Simulation summary

compound; space group; system; functional; computed band-gap energy [eV]; experiment
rutile RuO2; -; [110], [001] shear strain component = +1.8%; rVV10; 0.00; unstrained RuO2 (rutile, P42/mnm): band gap = 0 eV (metallic, no gap)
Zr2Pt2GaBi; I-42d; -; DFT (PBEsol); 0.97; -